r2SCAN with HSE06's shift run on Si24.9Zr9.7Al4.3O32.4N28.7 glass (remark: a learned potential made the glass) finished: theoretical optical gap E_opt from Tauc extrapolation = 3.81 eV, n at 633 nm = 1.996